Computed values

Within r2SCAN, trigonal Mn4FeGe3 (space group P-31m) is found to have a mass density of 7.39 g/cc, a signed distance to the hull of all other phases (positive above) of -6 meV atom⁻¹, an E_coh of 3.83 eV per atom and a density of states at the Fermi level of 0.38 per eV per atom.